Calculated properties

Within r2SCAN+rVV10 on a learned potential's paths, chlorine vacancy diffusion in cotunnite (lead chloride) (ion charge: -1, path: the easiest that leads in all three directions) is found to have a migration barrier in all three directions of 0.31 eV.